Computed values

Calculations on a Ba-site vacancy in rocksalt BaO [Fm-3m, cubic] (in the growth that favours it most) with r2SCAN with HSE06 band edges yield a formation energy with Fermi level in mid gap of 0.58 eV. With r2SCAN with HSE06 band edges, we obtain for a Pt-site vacancy in Ba₄PtTi₂O₁₀ [Cmce, orthorhombic] (in the growth that favours it most) (remark: further charges may be stable) a formation energy with Fermi level in mid gap of 0.82 eV. Calculations on Li on Mg's site in MgHgSn2P4 [I-4] (in the growth that favours it most) with r2SCAN+rVV10 with HSE06 band edges yield a formation energy with Fermi level in mid gap of 0.51 eV. Calculations on an O-site vacancy in LuTaO₄ [I4₁/a, tetragonal] (in the growth that favours it most) with r2SCAN with HSE06 band edges (remark: further charges may be stable) yield a formation energy with Fermi level in mid gap of 0.19 eV. With r2SCAN with HSE06 band edges, we obtain for a Mg-site vacancy in MgB₇ [Imma, orthorhombic] (site 4e at 0 0.25 0.63, in the growth that favours it most) a formation energy with Fermi level in mid gap of 0.81 eV. With r2SCAN+rVV10 with HSE06 band edges, we obtain for a native Te interstitial in Cu₂ZrTe₃ [C2/m, monoclinic] (in the growth that favours it most) (remark: further charges may be stable) a formation energy with Fermi level in mid gap of 1.66 eV. Calculations on interstitial Fe in WO3 [P21/c] (in the growth that favours it most) with r2SCAN with HSE06 band edges (remark: further charges may be stable) yield a formation energy with Fermi level in mid gap of -2.50 eV. With r2SCAN with HSE06 band edges, we obtain for O-site F in Sr₂InTaO₆ [P2₁/c, monoclinic] (site 4e at 0.19 0.02 0.26, in the growth that favours it most) (remark: further charges may be stable) a formation energy with Fermi level in mid gap of 0.34 eV.